{"compound": "SmBiO₄", "space_group": "P2₁/c", "method": "r2SCAN meta-GGA", "volume [Å³/atom]": 13.8}